## K2NaGaO3 [Cmme]
r²SCAN results
distance to the convex hull: 0.0 meV atom⁻¹
cohesive energy Ec: 3.82 eV/atom
mass density: 3.26 g cm⁻³

## Ba3U2NpO9 [P-3m1]
r2SCAN+U results
distance to the convex hull: 49 meV atom⁻¹
mass density: 7.92 g cm⁻³

## Cs2Ba2TeO6 [C2/m]
r2SCAN shifted to the HSE06 gap results
long-wavelength limit of the optical refractive index n∞: 1.76
high-frequency dielectric constant: 3.10
refractive index at 589 nm: 1.79
long-wavelength Δn: 0.037
birefringence at 589 nm: 0.038
Abbe number Vd: 36

## FeNi2Ge2As [Pnma]
r²SCAN results
largest local moment: 1.96 Bohr magnetons
magnetisation μ0M: 0.00 T
absolute value of the spin polarization at EF: 0.00 %
ferromagnetic stabilization energy relative to the lowest competing magnetic order: -65.2 meV per magnetic atom

## C40 molybdenum disilicide
r²SCAN results
elastic compliance sum S11 + S12 at 0 K: 2.32 1/TPa
elastic compliance S13 at 0 K: -0.67 1/TPa
elastic compliance S33 at 0 K: 2.67 1/TPa

## Na3TeCl7 [Cm]
r2SCAN+rVV10 results
conduction-band effective mass along b: 2.6 m_e
electron mass 4° off the a-axis: 2.8 m_e
electron effective mass at 4° from the normal to the ab plane: 9.6 m_e

## Zr3PdPt2ZnIn2 [Amm2]
r²SCAN results
Im ε_inter at ħω = 0.5 eV: 22
Im ε_inter at ħω = 0.75 eV: 32
Im ε_inter at ħω = 1 eV: 24
Im ε_inter at ħω = 1.25 eV: 21
Im ε_inter at ħω = 1.5 eV: 24
Im ε_inter at ħω = 2 eV: 27

## Ca4LaAu5 [P4/mmm]
r²SCAN results
calculated band-gap energy: 0.00 eV

## Ti6CN2 [P4_2/mnm]
r²SCAN results
upper limit of the phonon spectrum: 688 1/cm
average phonon frequency: 362 1/cm
first-moment Debye temperature: 695 K
largest gap in the vibrational density of states (VDOS): 99 1/cm
vibrational zero-point energy: 67.4 meV atom⁻¹
cV(298 K): 0.525 J g⁻¹ K⁻¹

## Ti3NbO8 [P2/m], (100) surface, ending in half a plane of O over half a plane of Ti, half a plane of O and O
r2SCAN+U results
work function: 4.91 eV

## LaVO4 (lanthanum vanadate) [I4_1/a]
PBEsol+SOC results
calculated minimum direct energy gap: 3.165 eV

## L11 PtCu [R-3m], -1.5% uniaxial strain along [11-20]
r²SCAN results
volume: 13.6 Å³ per atom

## BaN6 (barium azide) [Fddd]
GGA-PBEsol results
electron effective mass m*: 0.80 m_e

## YTiP [P4/nmm]
r²SCAN results
number of electrons per f.u. not assigned to any atom: 0.02

## rhombohedral germanium selenide
optB86b-vdW results
mass density: 5.47 g cm⁻³
decomposition energy ΔEd (compound minus competing phases): -92 meV atom⁻¹
measured: GeSe (orthorhombic, Pnma): density 5.6 g/cm³ (298 K)

## Hf5Si4 [P6_3/mcm]
r²SCAN results
L*: 77
a* value: 0.00
CIELAB yellow-blue coordinate b*: 2
chroma (C*ab): 2

## TaNb2Ge6 [C222]
r²SCAN results
Im ε_inter at ħω = 0.5 eV: 37
Im ε_inter at ħω = 0.75 eV: 25
Im ε_inter at ħω = 1 eV: 29
Im ε_inter at ħω = 1.25 eV: 22
Im ε_inter at ħω = 1.5 eV: 19
Im ε_inter at ħω = 2 eV: 36

## ZrPt6Cu [P4/mmm], pressurized to 8 GPa
r²SCAN results
calculated band-gap energy: 0.00 eV

## Ba3SrTi4O12 [I4mm]
r²SCAN results
average Bader charge of Ba: 1.57 e
average Bader charge of Sr: 1.64 e
average Bader charge of Ti: 2.31 e
average Bader charge of O: -1.30 e

## P6/mmm HfB2(0001) on P-62m SrP(10-10)
r2SCAN+rVV10 results
remark: this method failed a lab check: work of separation
separation work: 2.66 J/m^2

## HfTa3N6 [P2_1/m]
r²SCAN results
mass density: 12.29 g cm⁻³
cohesive energy Ec: 7.27 eV/atom
density of states at the Fermi level: 0.20 per eV per atom

## Cd2PbSe2Te [P3m1]
SCAN results
calculated band-gap energy: 0.99 eV

## Ca3AlO [Pm-3m], -0.5% axial strain in the [110] direction
MACE-MPA-0 (machine-learned potential) results
lowest zone-center optical phonon frequency (negative if imaginary): 123.4 1/cm

## Ho5NiPb3 [P6_3/mcm]
r²SCAN results
elastic constant C11: 131 GPa
elastic constant C12: 49.4 GPa
elastic constant C13: 38.2 GPa
elastic constant C33: 88.6 GPa
elastic constant C44: 35.8 GPa

## PtCu2Zn6 [P-3m1]
r²SCAN results
reflectance at a wavelength of 450 nm: 64 %
reflectance at a wavelength of 550 nm: 63 %
reflectance at a wavelength of 633 nm: 70 %
reflectance at a wavelength of 650 nm: 72 %

## Ba5Y2Al2ZrO13 [P6_3/mmc]
r²SCAN results
distance to the convex hull: 15 meV atom⁻¹
cohesive energy Ec: 6.36 eV/atom
mass density: 5.22 g cm⁻³

## LaCr3(BO3)4 (lanthanum chromium borate) [R32]
r2SCAN+U results
electron effective mass mn* (density of states): 2.1 m_e
conduction band effective density of states Nc at 300 K: 7.8e+19 cm⁻³
energy offset of the next same-spin conduction band: 0.09 eV
separation between the spin-up and spin-down conduction band minima: 0.84 eV
mh: 3.7 m_e
density-of-states mass md* for holes: 3.8 m_e

## KCu2InCl6 [R-3]
HSE06 results
calculated band-gap energy: 2.93 eV

## Y3Rh2In4 [P-6]
r²SCAN results
real relative permittivity (n² − k²) at 633 nm: 4.4
dielectric loss factor ε″ at 633 nm wavelength: 21

## defect chalcopyrite cadmium gallium selenide
r²SCAN results
mass density: 5.16 g cm⁻³
decomposition energy ΔEd (compound minus competing phases): -19 meV atom⁻¹
cohesive energy Ec: 3.16 eV/atom
measured: density 5.32 g/cm³ (defect chalcopyrite)

## ThHf4N6 [Cmcm]
r2SCAN+rVV10 results
enthalpy of formation: -2.00 eV/atom

## SiSeS [Ima2], 600 K
r2SCAN+rVV10 results
median mean free path of heat-carrying phonons: 6.9 nm
median group speed of heat-conducting phonon modes: 3.2 km/s
median phonon lifetime (heat-carrying modes): 2.0 ps